Simulation summary

## Si6GeC5 (P31m, No. 157), under +1.5% shear between [1-100] and [0001]
HSE06 results
calculated band gap: 2.24 eV

## brownmillerite-type C2A
HSEsol results
calculated band gap: 5.19 eV

## α-Bi4P6Se18
HSE06 results
calculated band gap: 1.94 eV

## Rb2Cs2TeSe (C2/c, No. 15), Imma ordered phase
HSE06 results
calculated band gap: 2.65 eV